DFT results

C₂NbZr (P4/mmm, No. 123) | DFT (r2SCAN) | worst-axis ρ_0λ 11.2 ×10⁻¹⁶ Ω m²
B₃Mo₃Rh (Cmcm, No. 63) | DFT (r2SCAN) | worst-axis ρ_0λ 19.1 ×10⁻¹⁶ Ω m²
Au₅Pt₃ (P2/m, No. 10) | DFT (r2SCAN) | worst-axis ρ_0λ 12.4 ×10⁻¹⁶ Ω m²
Ag₂BiZn (P4/mmm, No. 123) | DFT (r2SCAN) | worst-axis ρ_0λ 12.6 ×10⁻¹⁶ Ω m²
HfMgPt₆ (P4/mmm, No. 123) | DFT (r2SCAN) | worst-axis ρ_0λ 13.8 ×10⁻¹⁶ Ω m²
MnNSiY (P4/nmm, No. 129) | DFT (r2SCAN) | worst-axis ρ_0λ 49.4 ×10⁻¹⁶ Ω m²
Al₂Ga₇Y₃ (Cmmm, No. 65) | DFT (r2SCAN) | worst-axis ρ_0λ 28.1 ×10⁻¹⁶ Ω m²
AgPSe₃ (P2₁/c, No. 14) | r2SCAN+rVV10 | worst-axis ρ_0λ 466 ×10⁻¹⁶ Ω m²
CoNi2Cu2 (P-3m1) | DFT (r2SCAN) | worst-axis ρ_0λ 9.84 ×10⁻¹⁶ Ω m² | spin polarization of the current 39 %
BaLaPt₂ (R3̄m, No. 166) | DFT (r2SCAN) | worst-axis ρ_0λ 17.7 ×10⁻¹⁶ Ω m²
AuPt₆Rh (C2/m, No. 12) | DFT (r2SCAN) | worst-axis ρ_0λ 9.08 ×10⁻¹⁶ Ω m² | spin polarization of the current 22 %
Ca₂Ge₄Pd₃Si (P4̄m2, No. 115) | DFT (r2SCAN) | worst-axis ρ_0λ 30.0 ×10⁻¹⁶ Ω m²